The F 1s photoelectron line of tetragonal yttrium oxyfluoride (reference: LiF, in space group 225) was studied in r2SCAN, where its shift in binding energy equals 1.88 eV, its initial-state BE shift equals 3.05 eV and its core-hole screening contribution to the binding energy shift equals -1.17 eV.